Calculated properties

Task: estimate the r2SCAN+U result for Ca2FeAlO5 (Ima2) (at 300 K).
Answer: frequency at which the normalised accumulated lattice thermal conductivity for 100 nm crystallites reaches 50% 107 1/cm and frequency at which the normalised accumulated lattice thermal conductivity for 100 nm crystallites reaches 90% 515 1/cm

Task: estimate the r2SCAN result for IrYB₄ (No. 65) (remark: metallic, and in good metals electrons carry most of the heat).
Answer: Pugh ratio (K/G) 1.50, longitudinal acoustic velocity 7.13 km/s, vt 4.24 km/s, vm 4.69 km/s, TD 643 K and minimum lattice thermal conductivity κ_min 1.8 W m⁻¹ K⁻¹